Computed values

Formula  Symmetry  Case  Method  Remark  Result
trigonal Hf2CN  P-3m1  -  GGA-PBE  -  density of states within about 0.2 eV of the Fermi energy 0.293 states/eV per atom; average Fermi velocity 5.426 10⁵ m/s
WMoN2  P-6m2  -  GGA-PBEsol  -  density of states within about 0.2 eV of the Fermi energy 0.511 states/eV per atom; average Fermi velocity 6.373 10⁵ m/s; ħω_p (directional average) 7.822 eV; unscreened plasma energy in the basal plane 7.405 eV; bare c-axis plasma frequency ω_p,c 8.593 eV; directionally averaged resistivity–mean free path product 5.477 10⁻¹⁶ Ω m²
L10 AuCu  P4/mmm  at 12 GPa  GGA-PBE  -  density of states within about 0.2 eV of the Fermi energy 0.302 states/eV per atom; average Fermi velocity 10.94 10⁵ m/s
orthorhombic Fe3Ni  Cmmm  (010) slab, film thickness 3.9 Å  WC  -  density of states within about 0.2 eV of the Fermi energy 1.215 states/eV per atom; spin polarization around the Fermi energy -64.11 %; largest atomic spin magnetic moment 2.744 μ_B
orthorhombic Hf2TiC3  Immm  (001) slab, film thickness 19.1 Å  GGA-PBEsol  -  density of states within about 0.2 eV of the Fermi energy 0.251 states/eV per atom
hcp Sc  P63/mmc  -  GGA-PBE  -  density of states within about 0.2 eV of the Fermi energy 2.012 states/eV per atom; average Fermi velocity 2.290 10⁵ m/s
hexagonal Ti2CS  P6_3/mmc  -  GGA-PBEsol  -  density of states within about 0.2 eV of the Fermi energy 0.246 states/eV per atom
L12 Ni3Sn  Pm-3m  -  LDA+SOC  doubtful: the average over energy may be far from the value at the Fermi level itself, and can even change the other way  density of states within about 0.2 eV of the Fermi energy 0.687 states/eV per atom